Compound & Space group & System & Theory & Remark & Result \\
\hline
Bi$_5$Ca$_8$S & I$\bar{4}$, No. 82 & - & r2SCAN+rVV10 & - & resistivity times mean free path along worst axis 54.3 ×10⁻¹⁶ Ω m² \\
KPrP4O12 & C2/c & - & r2SCAN shifted to the HSE06 gap & - & refractive index at 589 nm (along b) 1.60; refractive index at 589 nm (at 10° from a) 1.60; refractive index at 589 nm (nearly perpendicular to the ab plane) 1.63 \\
FeCaGe & P4/nmm, No. 129 & - & r²SCAN & - & net moment 0.00 μB per atom \\
AlSi2B4O5N4(OH) & P-1 & - & r²SCAN & - & bulk modulus 73 GPa \\
K2AuP & Cmcm & Ba on K's site & HSE06 & - & transition level above valence band (+1/0) 1.46 eV; transition level below conduction band (+1/0) 0.04 eV \\
Al$_4$CoZnO$_8$ & F$\bar{4}$3m, No. 216 & temp. 300 K & r2SCAN+U & - & median free path (heat carriers) 110 nm; median speed (heat carriers) 4.4 km/s; median lifetime (heat carriers) 20 ps \\
ordered Ga$_{0.5}$Al$_{0.5}$Sb & I$\bar{4}$2d, No. 122 & interstitial Sb & r2SCAN+rVV10 with HSE06 band edges & - & transition level above valence band (+1/0) 0.54 eV; transition level below conduction band (+1/0) 0.88 eV; transition level above valence band (0/-1) 0.58 eV; transition level below conduction band (0/-1) 0.83 eV \\
ordered SnTe$_{0.8}$S$_{0.2}$ & I4/mmm, No. 139 & - & r2SCAN+rVV10 & - & plasma frequency 0.89 eV; rms Fermi velocity 4.58 ×10⁵ m/s; resistivity times mean free path 318 ×10⁻¹⁶ Ω m²; lowest plasma frequency 0.71 eV; highest plasma frequency 0.96 eV; resistivity times mean free path along best axis 279 ×10⁻¹⁶ Ω m² \\
zinc citrate dihydrate & P$\bar{1}$, No. 2 & electrons in the conduction band & HSE06 + SOC & The electrons are so heavy that they may hop rather than move in bands, which the calculation assumes & Seebeck coefficient at 600 K (doping 1e+18 per cm³) -771 μV/K; Seebeck coefficient at 600 K (doping 1e+19 per cm³) -572 μV/K; Seebeck coefficient at 600 K (doping 1e+20 per cm³) -373 μV/K; Seebeck coefficient at 600 K (doping 1e+21 per cm³) -172 μV/K \\
Fe5Al3 & Cmmm & +0.75% uniaxial strain along [001] & LDA & - & density of states within about 0.2 eV of the Fermi level 0.923 states/eV per atom; spin polarisation near the Fermi level -31.32 %; largest spin moment on one atom 1.946 μB; energy relative to the unstrained cell 0.677 meV/atom; uniaxial stress, positive in tension 2.559 GPa \\
K$_2$Mo$_2$O$_5$(C$_2$O$_4$)$_2$·2H$_2$O & P2$_1$/c, No. 14 & - & r2SCAN+U+rVV10 & - & elastic constant (C11) 41.8 GPa; elastic constant (C12) 19.1 GPa; elastic constant (C13) 18.8 GPa; elastic constant (C22) 67.6 GPa; elastic constant (C23) 15.3 GPa; elastic constant (C33) 37.0 GPa \\
Pd$_2$LiS$_3$ & R$\bar{3}$m, No. 166 & - & r2SCAN+rVV10 & - & electrons per atom (filled shells, Pd 4d) 8.8; band centre from the valence band top (filled shells, Pd 4d) -3.01 eV; electrons per atom (filled shells, S 3p) 4.6; band centre from the valence band top (filled shells, S 3p) -3.11 eV \\
AlGa$_2$Mg & Pnma, No. 62 & - & r²SCAN & - & quadrupole coupling size (Al) 4.86 MHz; highest NQR line (Al) 1.29 MHz \\
BaRe$_2$O$_8$·H$_2$O & P$\bar{1}$, No. 2 & (010)-oriented surface, outermost layer half a layer of O$_2$H$_4$, subsurface O & r²SCAN & - & surface energy 0.28 J/m² \\
WIn$_3$O$_7$ & P1, No. 1 & - & r2SCAN+U & - & mean electron mass 0.43 electron masses \\
ordered W$_{0.5}$Mo$_{0.5}$S$_2$ & P$\bar{6}$m2, No. 187 & - & r2SCAN+rVV10 & - & energy of formation -0.96 eV per atom \\
F-43m CdSe(110) on P-4m2 InGaSb2(100) [zincblende (110)], fit 3 & - & - & r2SCAN+rVV10 & - & work of separation 0.49 J/m²; shortest distance across 2.67 Å; interface dipole 0.26 eV \\
C10H10N2O2 & P21/c & - & r2SCAN+rVV10 & - & hole mass (at 4° from the normal to the bc plane) 14 m_e \\
ScY$_2$N$_3$ & P$\bar{3}$m1, No. 164 & (10$\bar{1}$2)-oriented surface, outermost layer ScY2N3, subsurface ScY2N3, from the bulk band edges & HSE06 & - & surface electron affinity 2.79 eV \\
GaRh$_4$Sc$_3$ & R$\bar{3}$m, No. 166 & - & r²SCAN & - & reflectance (450 nm) 36 %; reflectance (550 nm) 44 %; reflectance (633 nm) 51 %; reflectance (650 nm) 53 % \\
SrGeOSe$_2$ & P2$_1$2$_1$2$_1$, No. 19 & (011)-oriented surface, outermost layer Sr, subsurface Se, from the bulk band edges & r²SCAN & - & surface electron affinity 1.60 eV \\
bilayer of SnP$_2$S$_6$ & - & - & r2SCAN+rVV10 & this method failed a lab check: work of separation & work of separation 0.242 J/m² \\
ZrO$_2$(001) [P4$_2$/nmc] with a Ca$_2$Sn(001) [Pnma] overlayer & - & - & r2SCAN+rVV10 & - & work of separation 1.19 J/m²; shortest distance across 2.27 Å; interface dipole -1.08 eV \\
Pd$_4$CoSc$_5$ & P4/mmm, No. 123 & - & r²SCAN & - & elastic constant (C11) 172 GPa; elastic constant (C12) 81.7 GPa; elastic constant (C13) 92.0 GPa; elastic constant (C33) 174 GPa; elastic constant (C44) 47.2 GPa; elastic constant (C66) 48.5 GPa \\